Calculated properties

RbCuSc2Zr2F16 (space group P-1, No. 2); HSE06 hybrid DFT; cell volume V 286.2 Å³; number of formula units Z 1
CrP4O11 (space group P21/c, No. 14); r2SCAN+U; cell volume V (64 atoms) 843.5 Å³